DFT results

compound & symmetry & method & remark & result \\
\hline
Heusler MnRh2Ge & Fm-3m & DFT-PBE & - & net moment 4.65 μB/formula unit \\
tetragonal CdZnTe2 & P-4m2 & DFT-r2SCAN & - & net moment 0.00 μB/formula unit \\
monoclinic Li3CoMn2O6 & C2 & DFT-r2SCAN & - & magnetic moment 0.00 μB/formula unit \\
tetragonal FeIr3 & I4/mmm & DFT-PBEsol & - & total spin moment 2.56 μB per formula unit \\
tetragonal TaCo2Ga & P4/mmm & WC & another spin order may be lower & net magnetic moment 1.40 μB/formula unit \\
monoclinic MoPoO5 & P2_1/c & DFT-r2SCAN & - & net magnetic moment 0.00 μB per formula unit \\
Cs4MgS3 & P-1 & r²SCAN+rVV10 & - & magnetic moment 0.00 μB/formula unit \\
monoclinic Li3NiCoMnO6 & C2 & HSEsol & in its own antiferromagnetic order & magnetic moment 0.00 μB per formula unit \\
monoclinic Cs3PbF6 & P2_1/c & DFT-r2SCAN & - & total magnetic moment 0.00 μB per formula unit \\
orthorhombic CdZnSiO4 & Pnma & DFT-r2SCAN & - & total magnetic moment 0.00 μB per formula unit \\
trigonal Lu2Mn2O5 & P-3m1 & r²SCAN+U & - & magnetic moment 0.00 μB per formula unit \\
Sr2CaF6 & Immm & DFT-r2SCAN & - & magnetic moment 0.00 μB per formula unit \\
orthorhombic SrCaMgIn7 & Pmm2 & DFT-r2SCAN & - & total magnetic moment per formula unit 0.00 μB \\
triclinic BaSc2Sn3 & P-1 & DFT-r2SCAN & the magnetic order is undecided & net moment 0.23 μB/formula unit \\
cubic CrCo2Zn & Fm-3m & DFT-r2SCAN & another spin order may be lower & total spin moment per formula unit 2.61 μB \\
tetragonal Mn3GaN & P4/mmm & DFT-HSE06 & not the ground state & magnetic moment per formula unit 0.00 μB \\
trigonal Zn2NiO3 & P-3m1 & HSEsol & the magnetic order is undecided & magnetic moment 0.00 μB per formula unit \\
RbVGe3O8 & Cm & PBE+U & - & net magnetic moment 0.00 μB/formula unit \\
hexagonal Hf2NbB6 & P6/mmm & DFT-r2SCAN & - & total spin moment 0.00 μB/formula unit \\
austenitic Ni2MnGa & - & DFT-r2SCAN & - & net magnetic moment per formula unit 4.74 μB \\
triclinic Ti7VF24 & P-1 & r²SCAN+U & - & net magnetic moment 9.00 μB/formula unit \\
tetragonal Ir2AgAs2Cl & I4/mmm & DFT-r2SCAN & - & total spin moment 0.00 μB per formula unit \\
cubic LuPd2Sn & Fm-3m & DFT-r2SCAN & - & net moment 0.00 μB per formula unit \\
cubic Li3FeP2 & Pn-3m & DFT-r2SCAN & - & net moment per formula unit 0.00 μB \\
trigonal Pt8Ag & P-31m & DFT-r2SCAN & - & net magnetic moment per formula unit 0.00 μB \\
monoclinic CuMnV2S7 & C2 & vdW-DF-C09 & another spin order may be lower & magnetic moment per formula unit 3.84 μB \\
tetragonal Ba2Cu3O4Cl2 & I4/mmm & revTPSS & - & net moment 0.80 μB per formula unit \\
triclinic CrTi2O5 & P-1 & r²SCAN+U & - & magnetic moment per formula unit 0.00 μB \\
rhombohedral K2MnSn3O8 & R3m & DFT-HSE06 & - & total spin moment per formula unit 0.00 μB \\
orthorhombic Mg8WO4(SO4)7 & Cmm2 & r²SCAN0 & - & magnetic moment 0.00 μB per formula unit \\
monoclinic BiHf17Sn6O48 & C2 & DFT-r2SCAN & - & magnetic moment 0.00 μB/formula unit \\
trigonal BaCo2F6 & P-31m & r²SCAN0 & - & magnetic moment per formula unit 6.00 μB \\